DFT results

When electrons in K2ZnSi2O6 in C2221 is calculated with HSE06 + spin-orbit coupling, the thermopower S with 1e+18 carriers/cm³ at 300 K is -392 uV/K, the thermopower S with 1e+19 carriers/cm³ at 300 K is -203 uV/K and the thermopower S with 1e+20 carriers/cm³ at 300 K is -63 uV/K. When holes in Sn(BF4)2 in C2/m is calculated with HSE06 + spin-orbit coupling, the thermopower S with 1e+18 carriers/cm³ at 300 K is 690 uV/K, the thermopower S with 1e+19 carriers/cm³ at 300 K is 491 uV/K, the thermopower S with 1e+20 carriers/cm³ at 300 K is 293 uV/K and the thermopower S with 1e+21 carriers/cm³ at 300 K is 103 uV/K. When CB electrons in SrBiSbO6 in P-31c is calculated with HSE06 + spin-orbit coupling, the thermopower S with 1e+18 carriers/cm³ at 300 K is -398 uV/K, the thermopower S with 1e+19 carriers/cm³ at 300 K is -208 uV/K and the thermopower S with 1e+20 carriers/cm³ at 300 K is -71 uV/K. When CB electrons in Ga2SeS2 in Imm2 is calculated with HSE06 + spin-orbit coupling, the thermopower S with 1e+18 carriers/cm³ at 300 K is -309 uV/K, the thermopower S with 1e+19 carriers/cm³ at 300 K is -133 uV/K and the thermopower S with 1e+20 carriers/cm³ at 300 K is -47 uV/K. We ran r2SCAN + spin-orbit coupling on electrons in Nb2Be17 in R-3m (remark: The undoped crystal's own electrons and holes change the coefficient by 10 μV/K or more up to 10²¹ per cm³ at 300 K, up to 10²¹ at 600 K and up to 10²¹ at 900 K, and the second set's often at heavier doping and lower temperature too. Those values, of which some even have their sign reversed, hang on the overlap, and on giving electrons and holes the same relaxation time) and found that its thermopower S with 1e+18 carriers/cm³ at 300 K is 4 uV/K, its thermopower S with 1e+19 carriers/cm³ at 300 K is 4 uV/K, its thermopower S with 1e+20 carriers/cm³ at 300 K is 5 uV/K and its thermopower S with 1e+21 carriers/cm³ at 300 K is 8 uV/K. When hole-type charge carriers in LaY15O24 in C2 is calculated with HSE06 + spin-orbit coupling (remark: The holes are so heavy that they may hop rather than move in bands, which the calculation assumes), the thermopower S with 1e+18 carriers/cm³ at 300 K is 725 uV/K, the thermopower S with 1e+19 carriers/cm³ at 300 K is 527 uV/K, the thermopower S with 1e+20 carriers/cm³ at 300 K is 329 uV/K and the thermopower S with 1e+21 carriers/cm³ at 300 K is 138 uV/K. We ran HSE06 + spin-orbit coupling on hole-type charge carriers in ZrPtGe in Pnma and found that its thermopower S with 1e+18 carriers/cm³ at 300 K is -25 uV/K, its thermopower S with 1e+19 carriers/cm³ at 300 K is -23 uV/K, its thermopower S with 1e+20 carriers/cm³ at 300 K is -1 uV/K and its thermopower S with 1e+21 carriers/cm³ at 300 K is 46 uV/K. When CB electrons in CaSi7N10 in Pc is calculated with HSE06 + spin-orbit coupling, the thermopower S with 1e+18 carriers/cm³ at 300 K is -415 uV/K, the thermopower S with 1e+19 carriers/cm³ at 300 K is -224 uV/K, the thermopower S with 1e+20 carriers/cm³ at 300 K is -77 uV/K and the thermopower S with 1e+21 carriers/cm³ at 300 K is -13 uV/K. We ran HSE06 + spin-orbit coupling on hole-type charge carriers in α-Ta2C and found that its thermopower S with 1e+18 carriers/cm³ at 300 K is -33 uV/K, its thermopower S with 1e+19 carriers/cm³ at 300 K is -33 uV/K, its thermopower S with 1e+20 carriers/cm³ at 300 K is -34 uV/K and its thermopower S with 1e+21 carriers/cm³ at 300 K is -38 uV/K. When CB electrons in NaZnSiO3(OH) in P212121 is calculated with r2SCAN + spin-orbit coupling, the thermopower S with 1e+18 carriers/cm³ at 300 K is -392 uV/K, the thermopower S with 1e+19 carriers/cm³ at 300 K is -202 uV/K and the thermopower S with 1e+20 carriers/cm³ at 300 K is -63 uV/K. When CB electrons in La2SnS5 in Pbam is calculated with HSE06 + spin-orbit coupling, the thermopower S with 1e+18 carriers/cm³ at 300 K is -304 uV/K, the thermopower S with 1e+19 carriers/cm³ at 300 K is -132 uV/K and the thermopower S with 1e+20 carriers/cm³ at 300 K is -41 uV/K. When CB electrons in WMo2S6 in P3m1 is calculated with HSE06 + spin-orbit coupling, the thermopower S with 1e+18 carriers/cm³ at 300 K is -560 uV/K, the thermopower S with 1e+19 carriers/cm³ at 300 K is -362 uV/K, the thermopower S with 1e+20 carriers/cm³ at 300 K is -174 uV/K and the thermopower S with 1e+21 carriers/cm³ at 300 K is -64 uV/K. We ran HSE06 + spin-orbit coupling on hole-type charge carriers in Sb2TeSe2 in R3m and found that its thermopower S with 1e+18 carriers/cm³ at 300 K is 320 uV/K, its thermopower S with 1e+19 carriers/cm³ at 300 K is 167 uV/K, its thermopower S with 1e+20 carriers/cm³ at 300 K is 138 uV/K and its thermopower S with 1e+21 carriers/cm³ at 300 K is 38 uV/K. When CB electrons in InGaO3 in R-3 is calculated with r2SCAN + spin-orbit coupling, the thermopower S with 1e+18 carriers/cm³ at 300 K is -298 uV/K, the thermopower S with 1e+19 carriers/cm³ at 300 K is -124 uV/K and the thermopower S with 1e+20 carriers/cm³ at 300 K is -32 uV/K. We ran r2SCAN + spin-orbit coupling on CB electrons in AlPS4 in P-42c and found that its thermopower S with 1e+18 carriers/cm³ at 300 K is -528 uV/K, its thermopower S with 1e+19 carriers/cm³ at 300 K is -332 uV/K, its thermopower S with 1e+20 carriers/cm³ at 300 K is -150 uV/K and its thermopower S with 1e+21 carriers/cm³ at 300 K is -41 uV/K. When electrons in Ca3Ga2Ge4O14 in C2 is calculated with r2SCAN + spin-orbit coupling, the thermopower S with 1e+18 carriers/cm³ at 300 K is -372 uV/K, the thermopower S with 1e+19 carriers/cm³ at 300 K is -185 uV/K and the thermopower S with 1e+20 carriers/cm³ at 300 K is -55 uV/K.